First-principles data

crystal & symmetry & case & method & result \\
\hline
ScAg8 & I4/mmm & - & r²SCAN & bulk modulus K 100 GPa \\
K2TlMnBr6 & P-1 & - & r²SCAN+U+rVV10 & electron band mass 1.70 m₀ \\
PbOsO3 & Fd-3m & - & r²SCAN & formation energy from the elements -1.13 eV atom⁻¹ \\
CeCu2Si & Cmcm & (131) surface & RPBE & O adsorption energy (RPBE) -1.95 eV; CO adsorption energy (RPBE) -1.08 eV; RPBE-calculated ΔE_ads(O) − ΔE_ads(CO) -0.87 eV \\